With r2SCAN+U, we obtain for the spinel magnesium chromite(110) surface (half a layer of O termination above half a layer of Cr, half a layer of O and MgCrO2) a height of occupied surface states above the valence-band maximum (VBM) of 0.51 eV, an E_CBM − E_SS (lowest unoccupied surface state) of 1.05 eV and a direction-averaged surface stress (tensile positive) of -0.6 N/m. Calculations on the yttrium borate(310) surface [Cmcm] (2 B termination above 2 O) with r²SCAN yield a height of occupied surface states above the valence-band maximum (VBM) of 0.57 eV, an E_CBM − E_SS (lowest unoccupied surface state) of 0.62 eV and a direction-averaged surface stress (tensile positive) of 1.0 N/m. With r2SCAN+rVV10, we obtain for the BaSrMnSe3(100) surface [Pnma] (Ba termination above Se) a height of occupied surface states above the valence-band maximum (VBM) of 0.14 eV and a direction-averaged surface stress (tensile positive) of 0.1 N/m. Calculations on the (121) surface of holmium orthoferrite (HoFeO3) (O termination above 2 O, O and O) with r2SCAN+U (remark: 4f levels left out) yield a height of occupied surface states above the valence-band maximum (VBM) of 0.54 eV and a direction-averaged surface stress (tensile positive) of 1.4 N/m. With r²SCAN, we obtain for the (010) surface of Zn2BeO3 [Imm2] (ending in Zn over O) a height of occupied surface states above the valence-band maximum (VBM) of 0.40 eV and a direction-averaged surface stress (tensile positive) of -0.2 N/m. Calculations on the SrLaAuTe2S(100) surface [Cmcm] (SrLaAuTe2S termination above SrLaAuTe2S) with r2SCAN+rVV10 yield a height of occupied surface states above the valence-band maximum (VBM) of 0.12 eV and a direction-averaged surface stress (tensile positive) of 0.3 N/m. With r2SCAN+U, we obtain for the (100) surface of NiTa2O6 [P42/mnm] (ending in 3 O over NiTa2) a height of occupied surface states above the valence-band maximum (VBM) of 0.46 eV and a direction-averaged surface stress (tensile positive) of 0.0 N/m. Calculations on the barium tritelluride(100) surface [P-421m] (Te termination above BaTe) with r2SCAN+rVV10 yield a height of occupied surface states above the valence-band maximum (VBM) of 0.15 eV and a direction-averaged surface stress (tensile positive) of 0.4 N/m. Calculations on the SnS2O6F2(001) surface [P21/c] (O termination above O, S, F, O, F and Sn) with r2SCAN+rVV10 yield a height of occupied surface states above the valence-band maximum (VBM) of 0.17 eV, an E_CBM − E_SS (lowest unoccupied surface state) of 0.30 eV and a direction-averaged surface stress (tensile positive) of 0.2 N/m. With r²SCAN, we obtain for the (011) surface of Ir3Si5 [P21/c] (ending in Si over half a plane of Si, half a plane of Ir4Si2, Ir, half a plane of Si, Si, Si and IrSi) a height of occupied surface states above the valence-band maximum (VBM) of 0.17 eV, an E_CBM − E_SS (lowest unoccupied surface state) of 0.79 eV and a direction-averaged surface stress (tensile positive) of 0.5 N/m. With r²SCAN, we obtain for the γ-tantalum oxynitride(100) surface (N termination above Ta) a height of occupied surface states above the valence-band maximum (VBM) of 0.11 eV and a direction-averaged surface stress (tensile positive) of 0.7 N/m. With r²SCAN, we obtain for the yttrium orthosilicate(10-1) surface [P21/c] (O termination above 2 O) a height of occupied surface states above the valence-band maximum (VBM) of 0.25 eV, an E_CBM − E_SS (lowest unoccupied surface state) of 0.10 eV and a direction-averaged surface stress (tensile positive) of 2.3 N/m. With r²SCAN, we obtain for the 3R-LaCuO2(01-12) surface (O termination above LaCu) a height of occupied surface states above the valence-band maximum (VBM) of 0.34 eV and a direction-averaged surface stress (tensile positive) of 0.3 N/m. With r²SCAN, we obtain for the CsBeAsO4(110) surface [Pna21] (half a layer of O termination above 2 Cs) a height of occupied surface states above the valence-band maximum (VBM) of 0.78 eV, an E_CBM − E_SS (lowest unoccupied surface state) of 0.12 eV and a direction-averaged surface stress (tensile positive) of 0.3 N/m. With r2SCAN+rVV10, we obtain for the potassium auride oxide(210) surface [Pm-3m] (half a layer of KAu termination above K2O) a height of occupied surface states above the valence-band maximum (VBM) of 0.16 eV and a direction-averaged surface stress (tensile positive) of 0.2 N/m. With r²SCAN, we obtain for the CaSnO2S(110) surface [P4mm] (half a layer of O termination above CaSnS) a height of occupied surface states above the valence-band maximum (VBM) of 0.48 eV and a direction-averaged surface stress (tensile positive) of -0.3 N/m. Calculations on the MnAl2Te4(001) surface [I-42m] (half a layer of Mn termination above 2 Te) with r2SCAN+rVV10 yield a height of occupied surface states above the valence-band maximum (VBM) of 0.84 eV and a direction-averaged surface stress (tensile positive) of 0.0 N/m. Calculations on the alpha-magnesium sesquicarbide(001) surface (Mg2C3 termination above Mg2C3) with r²SCAN yield a height of occupied surface states above the valence-band maximum (VBM) of 0.43 eV and a direction-averaged surface stress (tensile positive) of -0.2 N/m. With r²SCAN, we obtain for the K4ThMo4O16(101) surface [I41/a] (O (out of KO) termination above K (out of KMo), Mo (out of KMo), 2 O, O, O, K (out of KO) and 2 O) a height of occupied surface states above the valence-band maximum (VBM) of 0.47 eV and a direction-averaged surface stress (tensile positive) of 0.1 N/m. Calculations on the Sr3Fe2O5(001) surface [Immm] (O termination above Sr) with r2SCAN+U yield a height of occupied surface states above the valence-band maximum (VBM) of 0.10 eV and a direction-averaged surface stress (tensile positive) of 1.8 N/m. With r²SCAN, we obtain for the Sr2In2O5(010) surface [C2/m] (Sr2In2O5 termination above Sr2In2O5) a height of occupied surface states above the valence-band maximum (VBM) of 0.20 eV and a direction-averaged surface stress (tensile positive) of 1.9 N/m. With r²SCAN, we obtain for the MgAlBO4(100) surface [Pnma] (Mg termination above 2 O) a height of occupied surface states above the valence-band maximum (VBM) of 0.52 eV, an E_CBM − E_SS (lowest unoccupied surface state) of 2.23 eV and a direction-averaged surface stress (tensile positive) of -4.3 N/m. With r²SCAN, we obtain for the alpha-zinc metaphosphate(110) surface (O termination above P) a height of occupied surface states above the valence-band maximum (VBM) of 1.04 eV and a direction-averaged surface stress (tensile positive) of 0.8 N/m. Calculations on the Ruddlesden-Popper Sr3Fe2O6(101) surface [I4/mmm] (FeO termination above O) with r2SCAN+U yield a height of occupied surface states above the valence-band maximum (VBM) of 0.14 eV and a direction-averaged surface stress (tensile positive) of 2.1 N/m.